[r²SCAN+rVV10+SOC] β-InSe in P63/mmc, Co_Se center, Co doping level: 25% (remark: doubtful): total spin moment ms of the cell = 0.345 Bohr magnetons, maximum spin magnetic moment on a single atom = 0.471 Bohr magnetons, largest orbital moment magnitude on any atom = 0.024 Bohr magnetons
[r²SCAN with HSE06 band edges] NdI3O9 in P21/c, Zr_Nd center, in equilibrium with the host's decomposition products: midgap formation energy = 2.05 eV
[DFT-r2SCAN] CrP4 in C2/m: largest magnetic moment from the spin density integrated over an atomic sphere = 2.07 Bohr magnetons
[HSE12s] SrZrPI in R3m, (11-20) surface, 8.1 Å film (remark: doubtful: this k-mesh is coarse for a metal): conduction band minimum below the vacuum level = 2.12 eV
[DD-RSH-CAM] anatase TiO2, Ba_Ti center: (1-/0) defect level above the top of the valence band = 2.79 eV, (1-/0) defect level below the bottom of the conduction band = 1.85 eV, (2-/1-) defect level above the top of the valence band = 2.80 eV, (2-/1-) defect level below the bottom of the conduction band = 1.84 eV
[GW (G0W0 from HSE06)] ordered Ga2SnTe0.5S0.5 in I-4: computed band-gap energy = 0.79 eV
[r²SCAN+D4] α-GeSe in Pnma: shear modulus of elasticity = 20 GPa, E = 47 GPa
[DFT-r2SCAN] ordered Mg0.5Hg0.5Te in R3m: V/N = 34.6 Å³/atom